With r2SCAN+rVV10, we obtain for tetragonal TbS₂ (terbium disulfide) in #129 a crystal density of 6.28 g/cm^3, a formation energy ΔEcp relative to the most competing phases of 68 meV/atom and a density of states at the Fermi level of 0.13 per eV per atom. With r2SCAN+rVV10, we obtain for the perovskite calcium stannate (010)/SrN₂O₆(100) interface an interfacial work of separation of 0.792 J m⁻², a closest atomic contact across the interface of 2.24 Å and an interface dipole potential of -0.760 eV. Calculations on monoclinic TlCuPO₄ in #15 (evaluated at temperature T = 300 K) with r²SCAN yield a percentage ratio of third-order to harmonic forces under classical thermal sampling of 15, a percentage share of four-phonon interactions in the scattering of heat-conducting phonons of 21 and an off-diagonal contribution to lattice thermal conductivity in percent of 24. Calculations on orthorhombic Ce₂FeO₅ in #62 with r2SCAN+U yield a net magnetic moment μ of 0.00 μB per atom.